Calculations on C1 In1 V2 (space group R-3m, no. 166) with DFT-r2SCAN yield a volume of the unit cell (hexagonal axes, 12 atoms) of 160.9 Å³ and a volume per atom of 13.41 Å³. Calculations on ordered Ga1.75Al0.25O3 (space group P-1, no. 2) with DFT-r2SCAN yield a volume of the unit cell (40 atoms) of 413.6 Å³. With DFT-PBE, we obtain for L10 FeNi a volume of the unit cell of 22.74 Å³ and a number of atoms in the cell of 2. Calculations on S24 Ta14 Zn3 (space group P1, no. 1) with DFT-r2SCAN yield a volume of the unit cell of 745.4 Å³, a number of atoms in the cell of 41 and a volume per atom of 18.18 Å³. Calculations on Cs1 I1 O3 (space group R3m, no. 160) with BLYP yield a volume of the unit cell (hexagonal axes) of 360.0 Å³ and a number of formula units Z of 3. With SCAN+rVV10, we obtain for Fe1 V5 (space group Cmmm, no. 65) a volume of the unit cell (Z = 2) of 148.0 Å³. Calculations on As1 Pd1 Tb1 (space group Pnma, no. 62) with r2SCANh yield a volume of the unit cell of 230.6 Å³ and a number of formula units Z of 4. With DFT-r2SCAN, we obtain for KNaZn2Sb2 (space group P-3m1) a volume of the unit cell of 170.3 Å³, a number of formula units Z of 1 and a volume per atom of 28.39 Å³. With DFT (LDA), we obtain for ordered Li0.75Na0.25 (space group Fm-3m, no. 225) a volume of the unit cell (16 atoms) of 359.6 Å³. With rev-vdW-DF2, we obtain for SnTiS2Se2 (space group P-1) (remark: doubtful: it relaxed to a cell whose proportions differ from the given one's by over 8%) a volume of the unit cell (6 atoms) of 137.2 Å³. Calculations on Ba4 Ir1 O6 (space group R-3c, no. 167) with DFT-r2SCAN yield a volume of the unit cell (hexagonal axes, Z = 6) of 1150 Å³ and a volume per atom of 17.43 Å³. Calculations on In1 Pt6 Sn1 (space group Fm-3m, no. 225) with DFT-r2SCAN yield a volume of the unit cell (Z = 4) of 519.0 Å³ and a volume per atom of 16.22 Å³. With r2SCAN+rVV10, we obtain for I2 O6 Pd1 (space group Pbca, no. 61) a volume of the unit cell of 518.4 Å³ and a number of atoms in the cell of 36. With DFT-r2SCAN, we obtain for CsCl-type SrCd a volume of the unit cell of 66.28 Å³ and a number of atoms in the cell of 2. Calculations on F48 Ge1 Pb7 Rb24 (space group P1, no. 1) with DFT-r2SCAN yield a volume of the unit cell of 1616 Å³ and a number of atoms in the cell of 80. Calculations on Se2 Te2 Y3 (space group C2/m, no. 12) with r2SCAN+rVV10 yield a volume of the unit cell of 409.5 Å³ and a number of formula units Z of 2. With DFT-r2SCAN, we obtain for Ba2 O6 Sr1 Te1 (space group R-3, no. 148) a volume of the unit cell (hexagonal axes, Z = 3) of 477.3 Å³. Calculations on Ta2B (space group I4/m) with DFT-r2SCAN yield a volume of the unit cell (Z = 4) of 163.0 Å³. Calculations on Al1 Sr4 Zn1 (space group P4/mmm, no. 123) with PET-OMat-S (machine-learned potential) yield a volume of the unit cell (Z = 1) of 228.5 Å³. Calculations on TiTaNbRu3 (space group P4mm) with DFT-PBEsol yield a volume of the unit cell of 90.35 Å³, a number of formula units Z of 1 and a volume per atom of 15.06 Å³. Calculations on Ga1 In1 P1 Sb1 (space group Pmm2, no. 25) with SevenNet-0 (machine-learned potential) yield a volume of the unit cell of 112.1 Å³ and a number of atoms in the cell of 4. With DFT-r2SCAN, we obtain for B7 Be1 Zr4 (space group P-6m2, no. 187) a volume of the unit cell of 127.3 Å³, a number of formula units Z of 1 and a volume per atom of 10.61 Å³. With r2SCAN+rVV10, we obtain for Al2 C1 S1 (space group R-3m, no. 166) a volume of the unit cell (hexagonal axes) of 371.3 Å³ and a number of atoms in the cell of 24. Calculations on Hg2 Mg3 Se1 Te4 (space group R3m, no. 160) with SevenNet-0 (machine-learned potential) yield a volume of the unit cell (hexagonal axes, 30 atoms) of 1018 Å³ and a volume per atom of 33.93 Å³. Calculations on Sb2 Se3 (space group P21/m, no. 11) with DFT-r2SCAN yield a volume of the unit cell (Z = 2) of 298.3 Å³. With DFT-r2SCAN, we obtain for HfZrCdAg (space group P4mm) a volume of the unit cell (Z = 1) of 83.13 Å³. With SevenNet-0 (machine-learned potential), we obtain for Sr3Hf2ZrO9 (space group P-3m1) a volume of the unit cell of 215.9 Å³ and a number of formula units Z of 1. With DFT-r2SCAN, we obtain for B4 Fe3 Mo1 (space group Pmmn, no. 59) a volume of the unit cell of 139.7 Å³ and a number of atoms in the cell of 16. With DFT-r2SCAN, we obtain for Cu1 Mg1 Mn3 O12 Ti3 (space group P1, no. 1) a volume of the unit cell of 206.6 Å³ and a number of atoms in the cell of 20. Calculations on La3 Sc1 Y2 (space group Cmmm, no. 65) with DFT-r2SCAN yield a volume of the unit cell (12 atoms) of 411.0 Å³. Calculations on H1 O1 Tl1 (space group P-3m1, no. 164) with rev-vdW-DF2 yield a volume of the unit cell (Z = 2) of 107.6 Å³ and a volume per atom of 17.94 Å³. With SevenNet-l3i5 (machine-learned potential), we obtain for Co3 Cu4 Ni1 (space group Pm, no. 6) a volume of the unit cell (Z = 1) of 90.32 Å³ and a volume per atom of 11.29 Å³.